First-principles data

HfZr3C3N (R3m) | r2SCAN meta-GGA | Re εr at 633 nm wavelength: 7.2 | imaginary relative permittivity (2nk) at 633 nm: 6.4